Calculated properties

| formula | symmetry | case | method | result |
|---|---|---|---|---|
| Zr3Ta2C5 | R-3m | - | r2SCAN | rms displacement along one axis at 0 K (Zr) 0.030 Å; rms displacement along one axis at 0 K (Ta) 0.027 Å; rms displacement along one axis at 0 K (C) 0.051 Å |
| Pt3Au2 | P-3m1 | - | PBEsol | volume 16 Å³ per atom |
| RbKPbO3 | C2/c | - | r2SCAN | mean Bader basin volume (Rb) 27.5 Å³; mean Bader basin volume (K) 19.5 Å³; mean Bader basin volume (Pb) 17.5 Å³; mean Bader basin volume (O) 18.0 Å³ |
| Y6P5 | C2/m | - | r2SCAN | states at the Fermi level per eV per atom of its element (Y 4d) 0.37; states at the Fermi level per eV per atom of its element (P 3p) 0.042 |
| ZrAlSe | P4/nmm | - | optB88-vdW | formation energy -0.9 eV per atom |
| Fr3Rb2AgSbP | R3m | - | PBEsol | mean electron effective mass 0.14 electron masses |
| HfIn3N4 | Pm-3m | (110) in-plane biaxial strain of +1.6%, no out-of-plane cell relaxation | PBEsol | density of states within about 0.2 eV of the Fermi level 0.269 states/eV per atom; energy relative to the unstrained cell 7.891 meV/atom; mean in-plane stress, positive in tension 6.099 GPa |
| Ba2Cu2RhF12 | P-1 | - | r2SCAN+U | mean Bader basin volume (Ba) 23.5 Å³; mean Bader basin volume (Cu) 8.6 Å³; mean Bader basin volume (Rh) 10.4 Å³; mean Bader basin volume (F) 13.0 Å³ |
| CaAg2SbS4 | I-4m2 | - | r2SCAN | mean interband ε2 from 800 to 2500 nm 8.3 |
| BS2 | P21/c | - | r2SCAN+rVV10 | elastic constant (C44) 4.7 GPa; elastic constant (C55) 5.5 GPa; elastic constant (C66) 11.0 GPa; elastic constant (C15) 1.3 GPa; elastic constant (C25) 0.6 GPa; elastic constant (C35) -0.1 GPa |
| Ba4GeI4 | C2/m | - | r2SCAN+rVV10 | mean Bader charge (Ba) 1.34 e; mean Bader charge (Ge) -2.16 e; mean Bader charge (I) -0.80 e |
| Mg5Si2O8F2 | P21/c | - | r2SCAN | mean phonon frequency (Mg) 329 cm-1; mean phonon frequency (Si) 601 cm-1; mean phonon frequency (O) 511 cm-1; mean phonon frequency (F) 300 cm-1 |
| BiMnGeO5 | C2/c | - | r2SCAN+U | mean electron effective mass 2.30 electron masses |
| HfNbMo2 | Fm-3m | - | r2SCAN | states at the Fermi level 1.11 per eV per atom |
| Y2Pt6Si | R-3m | - | r2SCAN | calculated band gap with spin-orbit coupling 0.00 eV |
| CuPdTe2 | C2/m | - | r2SCAN | nearest neighbours (Cu–Te) 2.60 Å; nearest neighbours (Pd–Te) 2.69 Å |
| Sr6NbO8 | Fm-3m | - | r2SCAN shifted to the HSE06 gap | direct absorption at 589 nm 14 per μm; efficiency of an ideal solar cell 0.5 μm thick by direct absorption 24.4 % |
| ScPd2Zn9 | R-3m | - | r2SCAN | width of hyperbolic range 0.00 eV; mean interband ε2 from 800 to 2500 nm 54 |
| 1T-zirconium diselenide | P-3m1 | zirconium vacancy (VZr) | r2SCAN+rVV10 with HSE06 band edges | transition level above valence band (+2/0) 0.01 eV; transition level below conduction band (+2/0) 0.95 eV; transition level above valence band (0/-2) 0.65 eV; transition level below conduction band (0/-2) 0.32 eV |
| LaYZn2In2 | P-3m1 | - | r2SCAN | states at the Fermi level per eV per atom of its element (La 5d) 1.32; states at the Fermi level per eV per atom of its element (La 4f) 0.054; states at the Fermi level per eV per atom of its element (Y 4d) 0.99; states at the Fermi level per eV per atom of its element (Zn 3d) 0.016; states at the Fermi level per eV per atom of its element (In 5s) 0.007; states at the Fermi level per eV per atom of its element (In 5p) 0.33 |
| ErAl3C3 | P63/mmc | - | r2SCAN | bulk modulus 172 GPa |
| Sr3CuAu3 | C2/m | - | r2SCAN | nearest neighbours (Cu–Au) 2.56 Å; nearest neighbours (Au–Au) 2.82 Å; nearest neighbours (Sr–Au) 3.17 Å; nearest neighbours (Sr–Cu) 3.22 Å |
| BiNi2Te2 | R-3m | - | r2SCAN+rVV10 | mean Bader basin volume (Bi) 24.9 Å³; mean Bader basin volume (Ni) 13.9 Å³; mean Bader basin volume (Te) 28.4 Å³ |
| CsAgO (110)/KYS2 (10-14) heterostructure | - | - | r2SCAN+rVV10 with HSE06 band edges | valence offset (film less substrate) -0.46 eV; conduction offset (film less substrate) -0.98 eV |